Crystal	Symmetry	Method	Result
trigonal Ag2CuSc3Se6	No. 162	LDA	unit cell volume 236.8 Å³; number of formula units Z 1
orthorhombic BrClS2Sc2	No. 25	r²SCAN+rVV10	cell volume V 144.8 Å³; number of formula units Z 1
rhombohedral Al3As3In2Sb2	No. 160	optB88-vdW	volume of the unit cell (hexagonal axes) 859.5 Å³; number of formula units Z 3
hexagonal AlB5N6	No. 189	GFN1-xTB (tight binding)	unit-cell volume (Z = 1) 122.8 Å³
Zn3HgTe4	P-43m	Stillinger-Weber (force field)	cell volume 236.9 Å³; number of formula units Z 1
monoclinic Pd8Pt2Te	No. 12	r2SCAN	unit cell volume (22 atoms) 340.8 Å³
cubic silver tantalate (AgTaO3)	No. 221	r2SCAN	unit cell volume 61.99 Å³; number of atoms in the cell 5; volume per atom 12.40 Å³
orthorhombic Cs2InSb	No. 38	r²SCAN+rVV10	unit cell volume 383.6 Å³; number of formula units Z 2
hexagonal zirconium ditelluride (ZrTe2)	No. 186	r²SCAN+rVV10	volume of the conventional unit cell (12 atoms) 375.6 Å³
tetragonal BaLi2S2	No. 139	r²SCANh	conventional cell volume (10 atoms) 202.7 Å³; volume per atom 20.27 Å³
monoclinic CdMgPb2Se6Sn2	No. 5	HSE06	volume of the conventional unit cell 631.2 Å³; number of formula units Z 2
monoclinic sodium carbonate (Na2CO3)	No. 12	r2SCAN	cell volume V (24 atoms) 269.5 Å³
monoclinic Pb6SSe3Te2	No. 5	r2SCAN	volume of the conventional unit cell 740.1 Å³; number of formula units Z 2
cubic cesium hexachloropalladate(IV) (Cs2PdCl6)	No. 225	r²SCAN+rVV10	volume of the unit cell 1036 Å³; number of atoms in the cell 36
tetragonal InMgY2	No. 123	r2SCAN	volume of the conventional unit cell 107.5 Å³; number of atoms in the cell 4
orthorhombic Al3P3S3Tl2	No. 25	N12	unit cell volume (Z = 1) 255.9 Å³
tetragonal Ba2BiCa2PS	No. 107	SOGGA	conventional cell volume (Z = 2) 451.4 Å³
monoclinic LaSe3Sn	No. 14	r²SCAN+rVV10	cell volume V (20 atoms) 569.2 Å³
monoclinic sodium zinc phosphate (NaZnPO4)	No. 14	PBEsol	volume of the unit cell (Z = 4) 385.8 Å³
trigonal Ga2Te4Zr	No. 164	r2SCAN	unit cell volume 224.8 Å³; number of formula units Z 1
orthorhombic CoGeHf	No. 62	MACE-MPA-0 (machine-learned potential)	unit cell volume (12 atoms) 183.9 Å³
monoclinic SbScSe2Te	No. 8	r²SCAN+D3(BJ)	unit cell volume (Z = 4) 557.8 Å³; volume per atom 27.89 Å³
Si(SO4)2	R-3	r²SCAN+rVV10	cell volume (hexagonal axes) 366.6 Å³; number of atoms in the cell 33
monoclinic AlFeO6Sc2	No. 12	MACE-MPA-0 (machine-learned potential)	cell volume V 226.1 Å³; number of formula units Z 2
AlNbO4	P-4m2	LDA	volume of the unit cell 56.97 Å³; number of formula units Z 1
VNi2Si3	Fmmm	r2SCAN	volume of the unit cell 639.0 Å³; number of atoms in the cell 48
rhombohedral NbO4Zr	No. 166	SevenNet-l3i5 (machine-learned potential)	conventional cell volume (hexagonal axes) 199.1 Å³; number of atoms in the cell 18
cubic Cr4Cu3LaO12	No. 204	r²SCAN+U	cell volume V 392.0 Å³; number of formula units Z 2; volume per atom 9.800 Å³
Cu2Co2TiSnSe8	C2/m	r2SCAN	volume of the conventional unit cell (28 atoms) 563.9 Å³
Ag3BiO4	P-43m	PBEsol	volume of the conventional unit cell 134.0 Å³; number of atoms in the cell 8
Y2Ti3O9	Cc	r2SCAN	unit cell volume (56 atoms) 671.4 Å³
monoclinic germanium phosphide	-	r²SCAN-L	cell volume (24 atoms) 542.2 Å³